DFT results

monoclinic Er2HfS5 in C2/m, #12 | r²SCAN+rVV10 | unit cell volume 391.7 Å³ | number of formula units Z 2
tetragonal HfZrV2Ge2 in I4mm, #107 | r²SCAN+SOC | unit cell volume 199.7 Å³ | number of formula units Z 2 | volume per atom 16.64 Å³
monoclinic Cu2InScO4 in P2/m, #10 | MACE-MPA-0 (machine-learned potential) | unit cell volume (Z = 1) 110.2 Å³ | volume per atom 13.77 Å³
trigonal Sn2SiC in P3m1, #156 | DFT (r2SCAN) | unit cell volume (Z = 1) 85.76 Å³
rhombohedral Cs2LiMo3F12 in R-3m, #166 | r²SCAN+U | unit cell volume (hexagonal axes) 925.0 Å³ | number of formula units Z 3 | volume per atom 17.13 Å³
trigonal CdZn2SeTe2 in P3m1, #156 | PET-OMat-S+D3(BJ) (machine-learned potential) | unit cell volume 170.4 Å³ | number of atoms in the cell 6 | volume per atom 28.40 Å³
cubic Rb2SnF6 (rubidium hexafluorostannate(IV)) in Fm-3m, #225 | r²SCAN+U | unit cell volume (Z = 4) 664.9 Å³
rhombohedral Mg2Al3Sn in R-3m, #166 | DFT (r2SCAN) | unit cell volume (hexagonal axes, 18 atoms) 368.8 Å³
cubic AuSbAs in P213, #198 | DFT (r2SCAN) | unit cell volume 274.2 Å³ | number of atoms in the cell 12
orthorhombic Zr6Co4Si3Ge3 in Amm2, #38 | DFT (r2SCAN) | unit cell volume 507.5 Å³ | number of formula units Z 2
Sc2Ge2O7 in Fd-3m | PBE0 | unit cell volume (Z = 8) 881.8 Å³
In2AlAs3 in P3m1 | DFT (r2SCAN) | unit cell volume (6 atoms) 159.1 Å³ | volume per atom 26.52 Å³